* LuRh3H4 in Pm-3m: DFT-r2SCAN unit cell volume (Z = 1) 71.04 Å³